Simulation summary

[r²SCAN] tetragonal Ir3NiY2P4 (space group P-4m2, No. 115): DOS(E_F) (with SOC) = 0.42 per eV per atom, cohesive energy per atom with spin-orbit coupling (SOC) = 5.59 eV atom⁻¹
[r²SCAN] hexagonal GaPdHf (space group P63/mmc, No. 194): DOS(E_F) (with SOC) = 0.42 per eV per atom
[r²SCAN] orthorhombic PtPd2CdO6 (space group Cmmm, No. 65): DOS(E_F) (with SOC) = 0.15 per eV per atom
[r²SCAN] hexagonal SnMnSc (space group P-62m, No. 189): DOS(E_F) (with SOC) = 0.65 per eV per atom
[r²SCAN] HfTi5C4 (space group C2/m): DOS(E_F) (with SOC) = 0.57 per eV per atom, cohesive energy per atom with spin-orbit coupling (SOC) = 6.79 eV atom⁻¹
[r²SCAN] cubic IrNi4W (space group F-43m, No. 216): DOS(E_F) (with SOC) = 0.81 per eV per atom, cohesive energy per atom with spin-orbit coupling (SOC) = 5.45 eV atom⁻¹
[r2SCAN+rVV10] tetragonal Bi2AgSr (space group P4/nmm, No. 129): DOS(E_F) (with SOC) = 0.56 per eV per atom
[r²SCAN] tetragonal GaWNb14 (space group P4/mmm, No. 123): DOS(E_F) (with SOC) = 1.14 per eV per atom
[r²SCAN] tetragonal Ru5TaZr2Si2 (space group P4/mbm, No. 127): DOS(E_F) (with SOC) = 0.42 per eV per atom, cohesive energy per atom with spin-orbit coupling (SOC) = 6.61 eV atom⁻¹
[r²SCAN] hexagonal Os3Re (space group P63/mmc, No. 194): DOS(E_F) (with SOC) = 0.57 per eV per atom
[r²SCAN] hexagonal PtTbP (space group P-6m2, No. 187): DOS(E_F) (with SOC) = 0.39 per eV per atom
[r²SCAN] Ta4Mo3 (space group C2/m): DOS(E_F) (with SOC) = 0.64 per eV per atom
[r²SCAN] hexagonal PtTmP (space group P-6m2, No. 187): DOS(E_F) (with SOC) = 0.35 per eV per atom
[r²SCAN] orthorhombic AlFeU (space group Amm2, No. 38): DOS(E_F) (with SOC) = 1.19 per eV per atom
[r²SCAN] hexagonal In3PtRhY3Ge (space group P-6, No. 174): DOS(E_F) (with SOC) = 0.44 per eV per atom
[r²SCAN] tetragonal Mo5V4Ta (space group P4/mmm, No. 123): DOS(E_F) (with SOC) = 0.65 per eV per atom